Computed values

| compound | case | method | entropy at 298.15 K [J/(mol K)] | lab value |
|---|---|---|---|---|
| t-hafnia (HfO2) | under 5 GPa | r2SCAN | 57.96 | HfO2 (monoclinic, P21/c) at ambient pressure: standard entropy 59.4 J/(mol K) (298 K) |